Simulation summary

MnCoGa [P-3m1] by r²SCAN => net moment 0.00 μB per formula unit
Tl3PS4 [P-421c] by r2SCAN+rVV10 => net moment 0.00 μB/formula unit
Ti3B2S2 [P-6m2] by PBE => magnetic moment 0.00 μB per formula unit
Cu2InO4 [I41/a] by r²SCAN (remark: other calculations of this phase find no net moment) => magnetic moment per formula unit 1.00 μB